DFT results

[r2SCAN] tetragonal CaNiGe3 (calcium nickel germanide) (space group I4mm): total magnetic moment = 0.00 μB/formula unit
[r2SCAN] monoclinic Y4Rh4Si7 (yttrium rhodium silicide) (space group Cm): total magnetic moment = 0.00 μB/formula unit
[r²SCAN0] monoclinic RbCa23BiZr3O32 (space group Cm): total magnetic moment = 0.00 μB/formula unit
[r²SCAN+rVV10] monoclinic Mg2ZnO3 (magnesium zinc oxide) (space group C2/m): total magnetic moment = 0.00 μB/formula unit
[r2SCAN] KGd(CO3)2 (space group C2/c) (remark: the magnetic order is undecided): total magnetic moment = 0.00 μB/formula unit
[r2SCAN] cubic Li2AgSb (lithium silver antimonide) (space group F-43m): total magnetic moment = 0.00 μB/formula unit
[PBEsol] tetragonal Fe-Pt compound Fe4Pt3 (space group I4/mmm) (remark: another spin order may be lower): total magnetic moment = 12.26 μB/formula unit
[r2SCAN] rhombohedral Y-Co-Pd compound Y2CoPd3 (space group R-3m) (remark: another spin order may be lower): total magnetic moment = 1.23 μB/formula unit